Calculated properties

At the r²SCAN+rVV10 level, C₉H₁₀EuN₃O₉ (P-1) shows a magnetic moment of 6.00 μB per formula unit. According to HSE06+D3, alpha-iron(III) oxide (R-3c) (remark: in its own antiferromagnetic order) has a magnetic moment of 0.00 μB per formula unit. At the r²SCAN+rVV10 level, CsMnBi (P4/nmm) shows a magnetic moment of 0.00 μB per formula unit. At the WC level, LiOsF₆ (R-3) (remark: other calculations of this phase find no net moment) shows a magnetic moment of 3.00 μB per formula unit. At the r²SCAN+U level, MgFeF6 (P21/c) (remark: the magnetic order is undecided) shows a magnetic moment of 0.00 μB per formula unit. At the DFT (r2SCAN) level, KMo2S4 (C2/m) shows a magnetic moment of 0.00 μB per formula unit. At the hybrid DFT (HSE06) level, Li₈TaNb₇O₂₄ (R3) shows a magnetic moment of 0.00 μB per formula unit. At the DFT (r2SCAN) level, Cs₂RhF₅ (P4/mmm) shows a magnetic moment of 0.00 μB per formula unit. At the r²SCAN+rVV10 level, CsBiCl₄ (C2/c) shows a magnetic moment of 0.00 μB per formula unit. According to DFT (r2SCAN), orthorhombic beryllium silicon nitride has a magnetic moment of 0.00 μB per formula unit. According to LAK, Sr₂CdFeO₄ (I4/mmm) (remark: another spin order may be lower) has a magnetic moment of 3.81 μB per formula unit. At the hybrid DFT (HSE06) level, MnGe₂O₆ (P4₂/mnm) (remark: the magnetic order is undecided) shows a magnetic moment of 0.00 μB per formula unit. According to DFT (r2SCAN), AcFe₂Al₉ (P6/mmm) has a magnetic moment of 0.00 μB per formula unit. According to r²SCAN+D3, mercury(II) bromide iodide (P4₂mc) has a magnetic moment of 0.00 μB per formula unit. At the r²SCAN+rVV10 level, NaLi₂BN₂ (I4/mmm) shows a magnetic moment of 0.00 μB per formula unit. According to DFT (r2SCAN), Ti₁₆Ru₁₅Te (Fm-3m) has a magnetic moment of 0.00 μB per formula unit. At the DFT (PBEsol) level, Ta₂₆W₃Bi (P4/mmm) shows a magnetic moment of 0.00 μB per formula unit. According to DFT (r2SCAN), CuMnSe₂ (I-42d) has a magnetic moment of 4.0 μB per formula unit. According to r²SCAN+rVV10, vanadium arsenide (P6₃/mmc) has a magnetic moment of 0.00 μB per formula unit. At the r²SCAN+U level, Na₄Mn₃O₈ (F222) shows a magnetic moment of 9.0 μB per formula unit. At the r²SCAN+rVV10 level, Bi₈W₇Se₆S₂₀ (P3) shows a magnetic moment of 0.00 μB per formula unit. At the DFT (r2SCAN) level, TmCuTe₂ (R-3m) (remark: 4f moments left out) shows a magnetic moment of 0.00 μB per formula unit. According to DFT (PBE), CoPtNi₂ (R3m) (remark: another spin order may be lower) has a magnetic moment of 3.29 μB per formula unit. According to DFT (r2SCAN), RbBaMn₄As₄ (P4/mmm) has a magnetic moment of 0.00 μB per formula unit. At the DFT (r2SCAN) level, Cu₆WO₁₂ (R-3) shows a magnetic moment of 0.00 μB per formula unit. At the DFT (r2SCAN) level, ScTaRu₂ (Fm-3m) shows a magnetic moment of 0.00 μB per formula unit. At the revTPSS level, TiAl₃Ir₄Co₁₆ (P-43m) (remark: doubtful; another spin order may be lower) shows a magnetic moment of 26.91 μB per formula unit. At the r²SCAN+U level, Mn₂AsO₆ (P321) shows a magnetic moment of 7.00 μB per formula unit. According to optB86b-vdW, Er₂GeI₂ (R-3m) (remark: 4f moments left out) has a magnetic moment of 0.00 μB per formula unit. According to DFT (r2SCAN), Mn₂Ni₄GaAl (P4/mmm) has a magnetic moment of 9.59 μB per formula unit. At the DFT (r2SCAN) level, Y₄PdSi₃ (Pmm2) shows a magnetic moment of 0.25 μB per formula unit. At the r²SCAN+rVV10 level, K₂PuCl₆ (C2/m) (remark: the magnetic order is undecided) shows a magnetic moment of 4.00 μB per formula unit.